DFT results

1. monoclinic Bi2Pa2NpHfO12 [C2/m]: r2SCAN unit-cell volume (Z = 2) 474.1 Å³, volume per atom 13.17 Å³